Within r2SCAN+rVV10, a-(In<sub>0.95</sub>Ga<sub>0.05</sub>)<sub>2</sub>O<sub>3</sub> (remark: a learned potential made the glass) is found to have a density d of 6.73 g/cc.
Within r2SCAN, GaZr4Sn3Te2Se2 (P-42m) is found to have a ρ<sub>calc</sub> of 7.38 g/cc, a formation energy with respect to competing phases of 29 meV/atom, a crystal binding energy relative to isolated atoms of 4.64 eV per atom and a DOS at the Fermi level of 0.22 per eV per atom.